PBE+D3(BJ) gives TaPtS4 (space group C2/m) a cell volume V of 228.7 Å³ and a number of atoms in the cell of 12.
r2SCAN meta-GGA gives layered LCO (space group #166) a cell volume V (hexagonal axes, 12 atoms) of 95.29 Å³.
r2SCAN+U gives CaYMn$_2$O$_6$ (space group Pmn2$_1$) a cell volume V (20 atoms) of 216.0 Å³.
HSE06 hybrid DFT predicts that CaGe (space group Cmcm) has a cell volume V (8 atoms) of 199.1 Å³.
r2SCANh gives arsenopyrite FeAsS a cell volume V of 168.7 Å³ and a number of atoms in the cell of 12.
r2SCAN meta-GGA predicts that BaCuGa (space group P6$_3$/mmc) has a cell volume V (6 atoms) of 160.3 Å³.
HSE06+D3(BJ) gives HfPbSe$_3$Te (space group P3m1) a cell volume V (Z = 1) of 155.9 Å³ and a volume per atom of 25.98 Å³.
DFT (PBEsol) predicts that face-centered cubic Ru has a cell volume V of 53.45 Å³, a number of atoms in the cell of 4 and a volume per atom of 13.36 Å³.
r2SCAN meta-GGA gives SnGe5Si2 (space group Cmm2) a cell volume V of 375.9 Å³ and a number of formula units Z of 2.
r2SCAN meta-GGA gives KAl$_2$PS$_6$ (space group I4cm) a cell volume V of 1102 Å³ and a number of formula units Z of 4.
PET-OMat-S (machine-learned potential) predicts that Mg$_2$HfTiN$_4$ (space group P2/m) has a cell volume V (8 atoms) of 85.52 Å³ and a volume per atom of 10.69 Å³.
r2SCAN+rVV10 gives LiZnN (space group F-43m) a cell volume V (Z = 4) of 114.1 Å³.
r2SCAN+rVV10 gives Sr$_3$Al$_3$N$_5$ (space group P-1) a cell volume V of 319.7 Å³, a number of atoms in the cell of 22 and a volume per atom of 14.53 Å³.
r2SCAN meta-GGA predicts that Sr$_2$NF (space group R-3m) has a cell volume V (hexagonal axes, Z = 3) of 226.8 Å³.
DFT (PBEsol) predicts that KRbTlI$_3$ (space group C2/c) has a cell volume V of 1056 Å³ and a number of formula units Z of 4.
r2SCAN meta-GGA gives Sc$_3$Be$_8$P$_8$ (space group P-3m1) a cell volume V of 275.1 Å³ and a number of formula units Z of 1.
MACE-MPA-0 (machine-learned potential) gives W$_2$Nb$_2$V$_3$CrC$_6$ (space group Pm) a cell volume V (Z = 1) of 151.4 Å³.
DFT (PBEsol) gives Hf$_3$Fe$_6$Sn$_2$C (space group P-3m1) a cell volume V of 161.0 Å³, a number of atoms in the cell of 12 and a volume per atom of 13.42 Å³.
HSE06 hybrid DFT gives Bi13O20 (space group P23) a cell volume V (Z = 2) of 1109 Å³.
r2SCAN+rVV10 gives BeTe (space group P-3m1) a cell volume V (4 atoms) of 94.88 Å³.
DFT (PBEsol) predicts that PbGe (space group Imm2) has a cell volume V of 377.1 Å³, a number of formula units Z of 6 and a volume per atom of 31.43 Å³.
r2SCAN+D3(BJ)-ATM predicts that AgGaS2 (space group Pna21) has a cell volume V of 341.2 Å³ and a number of formula units Z of 4.
r2SCAN meta-GGA predicts that BaAl$_2$P$_2$ (space group P2$_1$/m) has a cell volume V (20 atoms) of 484.8 Å³ and a volume per atom of 24.24 Å³.
DFT (PBEsol) gives μ-Ta$_6$Ni$_7$ a cell volume V (hexagonal axes, 39 atoms) of 523.6 Å³.